{"compound": "CaAuInGa", "space_group": "No. 36", "system": "(010) slab, film 15.8 angstroms in thickness", "method": "DFT (LDA)", "density of electronic states g(E) within roughly 0.2 eV on either side of the Fermi level [states/eV per atom]": 0.358}
{"compound": "Mn₂FeNi₂CoAl₂", "space_group": "No. 115", "system": "keeping the Mn₂FeIr₂CoAl₂ lattice", "method": "DFT-PBEsol", "density of electronic states g(E) within roughly 0.2 eV on either side of the Fermi level [states/eV per atom]": 0.510, "spin polarization near E_F [%]": 77.49, "shear modulus (VRH average) [GPa]": 79.49, "aggregate Young's modulus Y (VRH) [GPa]": 199.3, "c11 [GPa]": 266.9, "c12 [GPa]": 31.66}